Computed values

Cr2CoGa (space group Immm)
functional: r2SCAN, harmonic, at constant volume
harmonic heat capacity at 298 K by r2SCAN: 91.2 J/(mol K)